First-principles data

Sc4Te4Se (I4/m), spin-orbit: if heavy by Eliashberg theory (on r2SCAN's linear response, with PBEsol's spin-orbit correction) -> coherence length ξ of the defect-free superconductor from r2SCAN, with any correction for spin-orbit interaction 2105 nm, electron–phonon coupling constant times mean square phonon energy (r2SCAN, including any spin–orbit correction) 126 meV²